{"formula": "fcc Ir", "sg": "Fm-3m", "case": "+3% biaxial strain in the (001) plane, other dimensions held", "xc": "PBEsol", "resistivity–mean free path product in the basal plane [10⁻¹⁶ Ω m²]": 3.718, "ρ × λ parallel to the c axis [10⁻¹⁶ Ω m²]": 3.982, "strain energy Es [meV atom⁻¹]": 65.21, "mean in-plane stress σ∥ (positive = tensile) [GPa]": 22.75}
{"formula": "wurtzite ZnS", "sg": "P63mc", "case": "+0.5% uniaxial strain along [0001]", "xc": "PET-OMat-S (machine-learned potential)", "frequency of the lowest Γ-point optical mode (negative values denote imaginary frequencies) [cm^-1]": 75.78}
{"formula": "tetragonal NiRuAl2", "sg": "P4/mmm, #123", "xc": "PBEsol", "atomic volume [Å³ per atom]": 12.5}
{"formula": "zinc-blende AlP", "sg": "F-43m", "case": "at 8 GPa", "xc": "rSCAN", "electron band mass [m0]": 0.31}
{"formula": "tetragonal RbSb2O5F", "sg": "I41md, #109", "xc": "HSE06", "theoretical direct band gap [eV]": 3.36}
{"formula": "tetragonal KSrI3", "sg": "P4/mbm, #127", "xc": "HSE06@PBE", "theoretical electronic band gap [eV]": 4.32}
{"formula": "tetragonal LiNiCoF6", "sg": "P42nm, #102", "xc": "r2SCAN+U fit to orders", "magnon band width W_mag (fit to spin configurations) [meV]": 41, "paramagnetic Curie temperature θp by total-energy mapping of magnetic orders [K]": -108, "magnon velocity from energy mapping [km/s]": 5.5, "molecular-field Néel point (fit to ordered spin states) [K]": 158}
{"formula": "rhombohedral Sb2Te3", "sg": "R-3m, #166", "case": "two-dimensional structure, 3-layer", "xc": "MACE-MPA-0+D3(BJ) (machine-learned potential)", "cleaving energy [J/m2]": 0.51}
{"formula": "zinc-blende InP", "sg": "F-43m, #216", "expt.": "electron mass 0.075 m_e (zincblende, 298 K)", "xc": "LDA", "electron band mass [m0]": 0.05}
{"formula": "rhombohedral TlSbO3", "sg": "R-3, #148", "xc": "rev-vdW-DF2", "ρ_calc [g/cm^3]": 6.86}
{"formula": "SrPd4B", "sg": "Pnma", "xc": "r2SCAN", "total magnetic moment per atom [μB/atom]": 0.00}
{"formula": "orthorhombic TaWSi4", "sg": "Cmmm, #65", "xc": "rev-vdW-DF2", "atomic volume [Å³ per atom]": 14.1}